DFT results

| crystal | symmetry | case | method | remark | result |
|---|---|---|---|---|---|
| Ir2InCd | P4/mmm | - | HSE06 | - | Debye temperature derived from elastic moduli 295.7 K |
| Rb3Pr3P4S16 | P-1 | S vacancy, site 2i at 0.27 0.08 0.7 | r²SCAN+rVV10 with HSE06 band edges | further charges may be stable | zero-phonon line for electron capture in charge state +1 2.40 eV; lattice relaxation energy for electron capture by the +1 charge state 1.04 eV; mean phonon energy ħω for electron capture at q = +1 38 meV; lower bound on the Huang–Rhys factor S for electron capture in charge state +1 27.2; classical nonradiative multiphonon (NMP) barrier for electron capture in charge state +1 0.44 eV; peak emission energy Eem for electron capture at charge +1 (if radiative) 1.36 eV |